Computed values

crystal & symmetry & theory & remark & result \\
\hline
cubic Fe$_{3}$Co$_{4}$Ga intermetallic & Im$\bar{3}$m & DFT-r2SCAN & - & magnetic moment 14.89 μB/formula unit \\
rhombohedral silver iridium tungsten oxide Ag$_{2}$IrWO$_{6}$ & R3 & DFT-r2SCAN & - & total spin moment 1.28 μB per formula unit \\
tetragonal Sc$_{4}$TiCd$_{5}$ intermetallic & P4/mmm & DFT-r2SCAN & another spin order may be lower & net magnetic moment 1.57 μB per formula unit \\
Al1 Ba3 Ge1 La1 O8 & P21/m, No. 11 & DFT-r2SCAN & - & total spin moment 0.00 μB per formula unit \\
CoPt2 & Immm & DFT-r2SCAN & - & total magnetic moment 2.77 μB/formula unit \\
MnTi4N5 & I4/mmm & DFT-r2SCAN & - & net magnetic moment 0.00 μB per formula unit \\
NiCu4P2 & I4/m & r²SCAN+rVV10 & - & total spin moment 0.00 μB per formula unit \\
K4Dy3BiSe8 & R-3m & DFT-r2SCAN & 4f moments left out & total magnetic moment 0.00 μB per formula unit \\